Computed values

Crystal & Space group & Functional & Computed gap of one spin [eV] \\
\hline
Ag$_2$PbIrCl$_8$ & #10 & HSE06 & 2.95 \\